{"formula": "Ir3PdGeSi3", "sg": "Pm", "xc": "PET-OMat-S (machine-learned potential)", "volume of the unit cell (Z = 1) [Å³]": 120.6}
{"formula": "Ba2 H2 Se1", "sg": "I4/mmm", "xc": "BEEF-vdW", "volume of the unit cell [Å³]": 250.5, "number of formula units Z": 2}
{"formula": "Cu1 Zn1", "sg": "Pnma", "xc": "r2SCAN meta-GGA", "volume of the unit cell (Z = 4) [Å³]": 99.44}
{"formula": "As1 Sb1 Si1 Zn1", "sg": "R3m", "xc": "SevenNet-l3i5 (machine-learned potential)", "volume of the unit cell (hexagonal axes) [Å³]": 302.0, "number of atoms in the cell": 12, "volume per atom [Å³]": 25.16}
{"formula": "Ge3 Sn1", "sg": "P-6m2", "xc": "r2SCAN meta-GGA", "volume of the unit cell [Å³]": 206.7, "number of formula units Z": 2}
{"formula": "Au1 Cs1 P1 Rb1", "sg": "Ama2", "xc": "BLYP", "volume of the unit cell (Z = 4) [Å³]": 586.4}
{"formula": "Li1 Mg2", "sg": "P-3m1", "xc": "GGA-PBEsol", "volume of the unit cell (6 atoms) [Å³]": 129.9}
{"formula": "As2 Ge1 Te4", "sg": "R-3m", "xc": "r²SCAN+rVV10", "volume of the unit cell (hexagonal axes) [Å³]": 582.1, "number of formula units Z": 3}
{"formula": "Co2 Fe1 Tl1", "sg": "Fm-3m", "xc": "GGA-PBEsol", "volume of the unit cell (16 atoms) [Å³]": 211.5, "volume per atom [Å³]": 13.22}
{"formula": "Au6 Pd1 Sn1", "sg": "I4/mmm", "xc": "DFT-LDA", "volume of the unit cell (16 atoms) [Å³]": 271.4}
{"formula": "Cu2InScO4", "sg": "P-31m", "xc": "GGA-PBE", "volume of the unit cell [Å³]": 326.7, "number of atoms in the cell": 24, "volume per atom [Å³]": 13.61}
{"formula": "As1 F1 Sr2", "sg": "R-3m", "xc": "SevenNet-l3i5 (machine-learned potential)", "volume of the unit cell (hexagonal axes, Z = 3) [Å³]": 322.2, "volume per atom [Å³]": 26.85}
{"formula": "Ag2 La2 Si1 Zn1", "sg": "P3m1", "xc": "GGA-PBEsol", "volume of the unit cell [Å³]": 138.5, "number of formula units Z": 1, "volume per atom [Å³]": 23.08}
{"formula": "AlB2-type TiB2", "xc": "DFT-LDA", "volume of the unit cell [Å³]": 24.51, "number of formula units Z": 1}
{"formula": "In5AlP4As2", "sg": "P3m1", "xc": "r2SCAN meta-GGA", "volume of the unit cell (Z = 1) [Å³]": 308.4}
{"formula": "Co1 Nb5", "sg": "P4/mmm", "xc": "GGA-PBEsol", "volume of the unit cell [Å³]": 97.69, "number of formula units Z": 1}
{"formula": "titanite-type CaGe2O5", "sg": "C2/c", "xc": "r²SCANh", "volume of the unit cell [Å³]": 361.9, "number of formula units Z": 4}
{"formula": "face-centered cubic Ni", "xc": "GGA-PBEsol", "volume of the unit cell [Å³]": 41.45, "number of atoms in the cell": 4}
{"formula": "Al6 As1 Ga1 P6", "sg": "R3m", "xc": "GGA-PBEsol", "volume of the unit cell (hexagonal axes) [Å³]": 871.1, "number of formula units Z": 3}
{"formula": "Fe1 Li1 O6 Sr3", "sg": "R-3c", "xc": "r²SCAN+U", "volume of the unit cell (hexagonal axes, 66 atoms) [Å³]": 853.4}
{"formula": "TiO2-II", "sg": "Pbcn", "xc": "DFT-LDA", "volume of the unit cell (Z = 4) [Å³]": 118.5}
{"formula": "Mn2FeRh", "sg": "I-4m2", "xc": "r2SCAN meta-GGA", "volume of the unit cell (8 atoms) [Å³]": 108.3}
{"formula": "AuInSe2", "sg": "R-3m", "xc": "r²SCAN+rVV10", "volume of the unit cell (hexagonal axes, 12 atoms) [Å³]": 324.8, "volume per atom [Å³]": 27.07}
{"formula": "LiHfRhGe", "sg": "F-43m", "xc": "HSE06 hybrid DFT", "volume of the unit cell [Å³]": 234.4, "number of atoms in the cell": 16}
{"formula": "Au1 Cu3 La2", "sg": "Fmmm", "xc": "r2SCAN meta-GGA", "volume of the unit cell (Z = 8) [Å³]": 1041}
{"formula": "Fe1 Rb1 S2", "sg": "C2/c", "xc": "r²SCAN+rVV10", "volume of the unit cell [Å³]": 416.8, "number of atoms in the cell": 16}
{"formula": "F3 Fe1", "sg": "Cmmm", "xc": "r²SCAN+U", "volume of the unit cell (Z = 4) [Å³]": 247.7, "volume per atom [Å³]": 15.48}
{"formula": "Al6 Cu3 Ir1", "sg": "P3m1", "xc": "r2SCAN meta-GGA", "volume of the unit cell (10 atoms) [Å³]": 149.2}
{"formula": "NiPt", "sg": "R-3m", "xc": "r2SCAN meta-GGA", "volume of the unit cell (hexagonal axes) [Å³]": 159.6, "number of atoms in the cell": 12}
{"formula": "Cu2 Th1", "sg": "P6/mmm", "xc": "r2SCAN meta-GGA", "volume of the unit cell [Å³]": 57.51, "number of formula units Z": 1, "volume per atom [Å³]": 19.17}
{"formula": "As4 Be1 Ge2 Sn1", "sg": "I-42m", "xc": "optPBE-vdW", "volume of the unit cell (16 atoms) [Å³]": 398.1}
{"formula": "C2 Pb1 Si7", "sg": "Cm", "xc": "PET-MAD-S 1.6 (machine-learned potential)", "volume of the unit cell [Å³]": 348.0, "number of formula units Z": 2}